First-principles data

formula; space group; theory; result
tetragonal ordered Mg₁.₅Zn₀.₅Pd; P4/mmm; r2SCAN; resistivity–mean free path product along the worst axis 12.0 ×10⁻¹⁶ Ω m²
Ni2S3; R-3c; r2SCAN; resistivity–mean free path product along the worst axis 37.8 ×10⁻¹⁶ Ω m²
Hf4WZn3; P4/mmm; r2SCAN; resistivity–mean free path product along the worst axis 49.9 ×10⁻¹⁶ Ω m²
tetragonal LaIrIn₅; P4/mmm; r2SCAN; resistivity–mean free path product along the worst axis 25.2 ×10⁻¹⁶ Ω m²
orthorhombic Zr₃Fe₄Ge₄; Immm; r2SCAN; resistivity–mean free path product along the worst axis 50.6 ×10⁻¹⁶ Ω m²
monoclinic La₆CoIr₂; P2₁/c; r2SCAN; resistivity–mean free path product along the worst axis 28.4 ×10⁻¹⁶ Ω m²
tetragonal La₂FeN₂; I4/mmm; r2SCAN; resistivity–mean free path product along the worst axis 41.1 ×10⁻¹⁶ Ω m²
orthorhombic ordered Ta₀.₄Nb₀.₆; Fmmm; r2SCAN; resistivity–mean free path product along the worst axis 5.96 ×10⁻¹⁶ Ω m²
Ti4NbFe5; P4/mmm; r2SCAN; resistivity–mean free path product along the worst axis 28.2 ×10⁻¹⁶ Ω m²
LiRh2Zn3; Cmmm; r2SCAN; resistivity–mean free path product along the worst axis 17.2 ×10⁻¹⁶ Ω m²
tetragonal RuPtGa₂; P4/mmm; r2SCAN; resistivity–mean free path product along the worst axis 20.1 ×10⁻¹⁶ Ω m²
orthorhombic MoCr₂MnB₄; Pmm2; r2SCAN; resistivity–mean free path product along the worst axis 32.3 ×10⁻¹⁶ Ω m²
monoclinic Pd₃AuSn; C2/c; r2SCAN; resistivity–mean free path product along the worst axis 13.8 ×10⁻¹⁶ Ω m²
NiPd5Se; P4/mmm; r2SCAN; resistivity–mean free path product along the worst axis 27.3 ×10⁻¹⁶ Ω m²
Na6IF12; R-3; r2SCAN; "resistivity–mean free path product along the worst axis 933 ×10⁻¹⁶ Ω m²; transport spin polarization Pt -99 %"
tetragonal RuTaO₄; I4₁md; r2SCAN; "resistivity–mean free path product along the worst axis 467 ×10⁻¹⁶ Ω m²; transport spin polarization Pt -100 %"